Calculated properties

| compound | symmetry | method | electric field gradient (EFG) V<sub>zz</sub> at scandium nuclei [×10²¹ V/m²] | EFG asymmetry (Sc) | absolute value of eQV_zz/h at the scandium nucleus [MHz] | Sc NQR frequency ν<sub>NQR</sub> (highest line) [MHz] | electric field gradient (EFG) V<sub>zz</sub> at cobalt nuclei [×10²¹ V/m²] | EFG asymmetry (Co) |
|---|---|---|---|---|---|---|---|---|
| Sc<sub>2</sub>Fe<sub>5</sub>CoB<sub>2</sub> | P4/mbm, no. 127 | DFT-r2SCAN | -1.53 | 0.01 | 8.15 | 1.75 | -0.63 | 0.00 |